{"compound": "cubic AuRh2Ge", "space_group": "Fm-3m", "system": "on the lattice of Rh2CuGe", "method": "DFT-r2SCAN", "average DOS within approximately ±0.2 eV of the Fermi level [states/eV per atom]": 0.421, "average vF [10⁵ m/s]": 4.679, "G_VRH [GPa]": 37.65, "isotropic Young's modulus in the Voigt–Reuss–Hill (VRH) scheme [GPa]": 109.4, "C11 [GPa]": 435.8, "C12 [GPa]": 357.1}
{"compound": "Mg4GeSe3S2", "space_group": "Cm", "method": "DFT-PBEsol", "average volume per atom [Å3/atom]": 19.5}
{"compound": "monoclinic In2AlMgSr2", "space_group": "Cm", "system": "+0.75% uniaxial strain along [010]", "method": "DFT-r2SCAN", "frequency of the lowest Γ-point optical mode (negative values denote imaginary frequencies) [cm^-1]": 65.05}
{"compound": "monoclinic GaAgLiBr5", "space_group": "C2/c", "method": "r2SCAN+rVV10", "energy above hull (E_hull) [meV/atom]": 59, "cohesive energy of the solid [eV/atom]": 2.87, "ρ_calc [g/cm^3]": 4.31}
{"compound": "tetragonal Zn2PtRh", "space_group": "P4/mmm", "method": "DFT-r2SCAN", "rigidity modulus [GPa]": 75.4, "Young's modulus E [GPa]": 201, "Poisson coefficient": 0.33, "ρ_calc [g/cm^3]": 13, "bulk modulus −V(∂P/∂V) [GPa]": 197, "universal anisotropy index A^U": 1.0}
{"compound": "orthorhombic HgCuTl2Br5", "space_group": "Cmc21", "method": "r2SCAN+rVV10", "computed smallest direct gap [eV]": 0.88, "computed energy gap including spin-orbit interaction [eV]": 0.85}
{"compound": "α-GaAgO2", "space_group": "R-3m", "system": "N_O", "method": "DFT-HSE06", "E_ZPL (electron capture, initial charge 0) [eV]": 1.39, "Franck–Condon shift for electron capture at charge 0 [eV]": 0.29, "mean phonon energy of the q → q − 1 electron-capture transition with q = 0 [meV]": 58, "lower bound on the HR factor for electron capture at charge 0": 4.9, "classical electron capture barrier for charge state 0 [eV]": 1.06, "luminescence peak if a centre of charge 0 captures an electron radiatively [eV]": 1.10}
{"compound": "MnNiCuGa", "space_group": "F-43m", "method": "DFT-r2SCAN", "partial DOS of Mn 3d states at EF per eV and Mn atom": 0.44, "partial DOS of Ni 3d states at EF per eV and Ni atom": 0.47, "partial DOS of Cu 3d states at EF per eV and Cu atom": 0.13, "partial DOS of Ga 4s states at EF per eV and Ga atom": 0.057, "partial DOS of Ga 4p states at EF per eV and Ga atom": 0.40}